First-principles data

tetragonal ZnBa2Ge2O7 (P-421m) by r²SCAN+rVV10 => separation between the self-trapped electron level and the bottom of the conduction band 2.08 eV, electron self-trapping energy 0.09 eV
triclinic C6H4F8N2O6 (P-1), at 1 GPa by HISS => calculated min. direct gap 7.323 eV
C12H12Cl2N2Pt (C2/c) by r²SCAN+rVV10 => average Bader volume per N atom 11.3 Å³, average Bader volume per H atom 6.2 Å³, average Bader volume per Pt atom 22.1 Å³, average Bader volume per C atom 9.9 Å³, average Bader volume per Cl atom 30.5 Å³
orthorhombic SnHfGeS4 (Pnma) by r²SCAN+rVV10 => crystal density 5.09 g/cm3, energy relative to competing phases 44 meV per atom, cohesive energy 4.76 eV per atom
C17H19ClN2Ti (P-1) by r²SCAN+rVV10 => ΔEf -0.17 eV per atom
monoclinic RbSb3Se5 (P21/c) by r²SCAN+rVV10 => rigidity modulus 11 GPa, E-modulus 28 GPa
amorphous Ge11As6Se74Te9 by r²SCAN with HSE06's shift (remark: a learned potential made the glass) => n(1550 nm) 2.752
rhombohedral Co3MnHf2 (R-3m), Va_Mn^×, 24-atom cell by PBEsol => mean outward displacement of first-shell atoms from the defect site -0.018 Å, maximum change in position of a host atom 0.029 Å
antiperovskite AgMn3N (Pm-3m) by BEEF-vdW (remark: not the ground state) => ΔEf -0.08 eV per atom
tetragonal Cu2PSe4 (I-42m) by r2SCAN => intensity reflection coefficient at 450 nm 23 %, intensity reflection coefficient at 550 nm 22 %, intensity reflection coefficient at 633 nm 24 %, intensity reflection coefficient at 650 nm 22 %
rhombohedral MgLa2GeO6 (R-3), Er_La by r²SCAN with HSE06 band edges => number of unpaired non-4f electrons (q = +2) 0.00, number of unpaired non-4f electrons (q = +1) 1, number of unpaired non-4f electrons (q = 0) 0.00
monolayer WS2 stacked on monolayer PdS2 by r²SCAN+rVV10 with HSE06 band edges (remark: this method failed a lab check: barrier for holes) => valence-band offset (bottom layer minus the top layer) -0.372 eV
orthorhombic In4NiCuCa2 (Amm2) by PBEsol => lowest ω_opt(Γ) (< 0 if imaginary) 73.72 cm-1
Ni (111) bonded to LaAlO3 (10−14) (rhombohedral perovskite type) by r²SCAN+rVV10 (remark: this method failed a lab check: a work of adhesion's change between two substrates) => ideal work of separation (W_sep) 1.51 J m⁻², interfacial work of adhesion (bounded above by 2γ of the metal) 1.51 J m⁻², angle of contact 113 degrees
monoclinic SnMnF4 (C2/c) by r²SCAN+U => K0 66 GPa
orthorhombic Ga6V6Zr (Immm) by r2SCAN => elastic constant C44 59.7 GPa, elastic constant C55 62.6 GPa, elastic constant C66 52.3 GPa